Rb8Fe2O7 in P2_1/c / r2SCAN / magnetic moment: 0.00 μB per atom
GdPt2Au2 in Cmmm / r2SCAN / density: 17.28 g/cm³ / cohesive energy: 5.18 eV/atom / states at Fermi level: 0.17 per eV per atom
Ba2PdWO6 in I4/m / r2SCAN / formation energy: -2.42 eV per atom
Pb2LuSbO6 in Fm-3m / HSE06 / computed least direct gap: 3.71 eV
Na4HI3 in Pm-3m / PBEsol / volume: 30.4 Å³ per atom
MgTlBiH in P4/nmm / r2SCAN / volume: 21.7 Å³ per atom
A15 Nb3Pb / PBE / computed band gap: 0.00 eV; vs lab value: band gap 0 eV (A15, a metal, no gap)
TaW2Ti in Pmmm / PBE / formation energy: -0.01 eV per atom